crystal	symmetry	theory	result
Mn4Fe3Sb3	P-3m1	r2SCAN+rVV10	unit cell volume (20 atoms) 348.2 Å³; volume per atom 17.41 Å³
tetragonal La3AgN3	P4/mmm	r²SCAN	cell volume (7 atoms) 130.2 Å³
LaAu5	F-43m	vdW-DF3-opt1	conventional cell volume (Z = 4) 481.2 Å³
tetragonal ZrTi2Ru	P4/mmm	r²SCAN	unit cell volume 68.42 Å³; number of formula units Z 1
monoclinic Zr2GeSi3N8	Pm	GGA-PBE	unit cell volume 181.4 Å³; number of formula units Z 1
hexagonal Hf2Mn3Al	P6_3/mmc	r²SCAN	volume of the unit cell (12 atoms) 195.0 Å³
monoclinic MnCo4Pd	P2/m	SevenNet-l3i5 (machine-learned potential)	cell volume (6 atoms) 72.57 Å³; volume per atom 12.09 Å³
tetragonal BeGeN2	I-42d	r²SCAN	volume of the unit cell 147.6 Å³; number of formula units Z 4
orthorhombic KCu2S3	Cmcm	r²SCAN	volume of the conventional unit cell (Z = 4) 500.9 Å³; volume per atom 20.87 Å³
hcp Sc	P63/mmc	GGA-PBE	unit cell volume 49.28 Å³; number of atoms in the cell 2; volume per atom 24.64 Å³
NiCo	Pm-3m	r²SCAN	conventional cell volume 21.93 Å³; number of formula units Z 1
CaMgIn	I4/mmm	r2SCAN+SOC	unit cell volume 336.6 Å³; number of formula units Z 4; volume per atom 28.05 Å³
tetragonal HfTiPdCu	P4mm	r²SCAN	cell volume (Z = 1) 64.37 Å³
half-Heusler NbCoSb	F-43m	MACE-MPA-0 (machine-learned potential)	volume of the unit cell (12 atoms) 210.4 Å³
orthorhombic BAsO3	Pna2_1	r²SCAN	cell volume (Z = 4) 338.4 Å³
orthorhombic SrO2	Immm	MS2	cell volume 91.88 Å³; number of atoms in the cell 6; volume per atom 15.31 Å³
LaAg5F8	I-4m2	r²SCAN	volume of the unit cell 427.8 Å³; number of formula units Z 2
tetragonal LuNbO4	I4_1/amd	HSE	unit cell volume 339.4 Å³; number of formula units Z 4
MgCdTe2	P4/mmm	rSCAN	conventional cell volume 109.7 Å³; number of formula units Z 1
monoclinic P2Se5	P2_1/c	vdW-DF2	cell volume (28 atoms) 862.7 Å³
GdPtF7	P21/c	r²SCAN	volume of the unit cell (36 atoms) 519.5 Å³
trigonal Zn4CoO5	P3m1	r2SCAN+U	cell volume V (20 atoms) 236.8 Å³
orthorhombic SnSe2	Pbcn	HSE	conventional cell volume (12 atoms) 314.5 Å³
K3TaSeS3	R3m	r2SCAN+rVV10	volume of the unit cell (hexagonal axes) 692.2 Å³; number of formula units Z 3; volume per atom 28.84 Å³